Calculated properties

At the PBEsol level, Ca4Mg (P-421c) shows a conventional cell volume of 380.2 Å³ and a number of atoms in the cell of 10. According to r2SCAN, WTaNbRu3 (P4mm) has a conventional cell volume of 93.48 Å³ and a number of atoms in the cell of 6. According to r2SCAN+rVV10, KZn2Sb2 (No. 139) has a conventional cell volume (10 atoms) of 270.1 Å³. At the r2SCAN level, Y5Sn3N8 (No. 166) shows a conventional cell volume (hexagonal axes) of 701.1 Å³ and a number of atoms in the cell of 48. At the PBE level, Th3P4-type trizirconium tetranitride shows a conventional cell volume of 312.2 Å³, a number of formula units Z of 4 and a volume per atom of 11.15 Å³. According to PBE, NbS2Cl2 (No. 12) (remark: it relaxed far from the starting structure) has a conventional cell volume (Z = 4) of 529.8 Å³. At the r2SCAN+U level, CeCoPa2O8 (No. 139) shows a conventional cell volume (Z = 2) of 301.7 Å³. At the PBEsol level, Mg3YScCo2 (No. 12) shows a conventional cell volume of 556.2 Å³ and a number of formula units Z of 4. At the SevenNet-l3i5 (machine-learned potential) level, MgZnO2 (No. 26) shows a conventional cell volume of 98.69 Å³ and a number of atoms in the cell of 8. At the r2SCAN level, TiNi15Sn4 (No. 123) shows a conventional cell volume of 246.2 Å³ and a number of atoms in the cell of 20. At the MACE-MPA-0 (machine-learned potential) level, Fe3Co6NiPd5 (Cm) shows a conventional cell volume (30 atoms) of 388.6 Å³. According to N12, GaIn4As5 (Cm) has a conventional cell volume of 538.0 Å³ and a number of formula units Z of 2. At the r2SCAN level, LaLu2AcTe6 (No. 38) shows a conventional cell volume of 676.8 Å³ and a number of atoms in the cell of 20. According to PBEsol, HfAgCu (No. 129) has a conventional cell volume (6 atoms) of 97.98 Å³. According to HSE06, rock salt hafnium(III) nitride has a conventional cell volume of 92.32 Å³, a number of atoms in the cell of 8 and a volume per atom of 11.54 Å³. According to PET-MAD-S 1.6 (machine-learned potential), In2GaP3 (Cmc21) has a conventional cell volume of 571.1 Å³ and a number of atoms in the cell of 24.